DFT results

SnGe6C in Pm, monoclinic | r2SCAN+SOC | heat of formation: 0.34 eV/atom
Pd2Pt2In in C2/c | DFT (r2SCAN) | bulk modulus K: 194 GPa
Ti6ZnAl in P4/mmm, tetragonal | DFT (r2SCAN) | elastic shear modulus: 63.9 GPa | tensile modulus: 160 GPa | Poisson coefficient: 0.25 | theoretical density: 4.81 g/cm^3 | modulus of hydrostatic compression: 108 GPa | Ranganathan–Ostoja-Starzewski anisotropy index: 0.54
Sc3IrO6 in R-3, rhombohedral, -1% biaxial strain in the (0001) plane | hybrid DFT (HSE06) | theoretical energy band gap: 3.88 eV